Simulation summary

(CH4ON2)2(As4O6) [P-4m2] by HSE06+D3 → conventional cell volume 482.0 Å³, number of formula units Z 1
Ag3Cd3Ga11Te20 [R3] by r2SCAN+rVV10 → cell volume V (hexagonal axes, 111 atoms) 3388 Å³
TiWO5 [Amm2] by DFT-r2SCAN → cell volume V (Z = 2) 180.7 Å³
Al2Te2S3 [C2/m] by HSE06+D3 → cell volume V (Z = 2) 370.8 Å³
MoAg [Cmmm] by vdW-DF2 (remark: doubtful: it relaxed to a cell whose proportions differ from the given one's by over 8%) → conventional cell volume (Z = 2) 72.42 Å³
SrGeIrO6 [P-31c] by DFT-r2SCAN → unit-cell volume (18 atoms) 241.7 Å³
α-quartz SiO2 [P3221] by Vashishta (force field) → unit cell volume (Z = 3) 113.2 Å³, volume per atom 12.58 Å³
CaPd [Pnma] by DFT-r2SCAN → unit cell volume (8 atoms) 185.4 Å³
Ga6B [P1] by DFT-r2SCAN → unit cell volume 1351 Å³, number of formula units Z 11
MnPt2Ni3 [Pmmm] by PET-OMat-S (machine-learned potential) → unit cell volume 77.33 Å³, number of atoms in the cell 6
Ba2CaV2O8 [R-3m] by DFT-r2SCAN → unit cell volume (hexagonal axes) 587.0 Å³, number of atoms in the cell 39, volume per atom 15.05 Å³
Mo3Co [Pm-3n] by DFT-r2SCAN → volume of the unit cell 116.1 Å³, number of formula units Z 2
Y3SbBi2 [P-3m1] by DFT-HSE06 → unit cell volume (6 atoms) 184.6 Å³
Bi2O2Se (bismuth oxyselenide) [I4/mmm] by r2SCAN+D3 → unit cell volume (Z = 2) 183.1 Å³, volume per atom 18.31 Å³
MgCd5Te6 [R3] by SevenNet-l3i5+D3(BJ) (machine-learned potential) → unit cell volume (hexagonal axes) 1243 Å³, number of atoms in the cell 36
ScSn2TaO6 [R3m] by r2SCAN+rVV10 → unit cell volume (hexagonal axes) 409.5 Å³, number of formula units Z 3
alpha-NaFeO2-type lithium indium diselenide by PBE+rVV10L → conventional cell volume (hexagonal axes) 260.3 Å³, number of formula units Z 3
NiSnSb2 [Immm] by DFT-r2SCAN → cell volume V 764.2 Å³, number of formula units Z 8, volume per atom 23.88 Å³
SrMg2H6 [P-31m] by DFT (LDA) → cell volume (9 atoms) 111.0 Å³
Sc3Al [Pm-3m] by DFT-PBEsol → unit cell volume (Z = 1) 83.57 Å³, volume per atom 20.89 Å³
Au2NiSn3 [R-3c] by DFT-PBEsol → volume of the conventional unit cell (hexagonal axes, 36 atoms) 737.4 Å³
LiMnPO4·3H2O [P3] by r2SCAN+U+rVV10 → cell volume V (Z = 1) 127.2 Å³
MgLa2GeO6 [R-3] by SevenNet-l3i5 (machine-learned potential) → unit cell volume (hexagonal axes) 362.5 Å³, number of formula units Z 3
NbMnB4 [Pmmm] by MACE-MPA-0 (machine-learned potential) → unit cell volume 52.28 Å³, number of atoms in the cell 6
cubic perovskite rubidium magnesium hydride by DFT-r2SCAN → volume of the unit cell 68.80 Å³, number of atoms in the cell 5, volume per atom 13.76 Å³
RhAs2 (rhodium diarsenide) [Pa-3] by DFT-PBEsol → cell volume 206.8 Å³, number of formula units Z 4, volume per atom 17.23 Å³
AgCuZnSiTe2Se2 [P1] by DFT (LDA) → unit cell volume (Z = 1) 193.9 Å³
Co8Ge [I4/mmm] by DFT-PBEsol → unit cell volume 191.2 Å³, number of atoms in the cell 18
Hg2MnReO6 [Fm-3m] by DFT-r2SCAN (remark: not the ground state) → cell volume (Z = 4) 485.6 Å³
RbMgInBr6 [P312] by optPBE-vdW → conventional cell volume (Z = 1) 319.9 Å³
Cu2CdSiTe4 [Pmn21] by DFT-PBEsol → unit cell volume 438.8 Å³, number of formula units Z 2
antifluorite potassium oxide [Fm-3m] by MS2 → unit cell volume (Z = 4) 259.4 Å³, volume per atom 21.62 Å³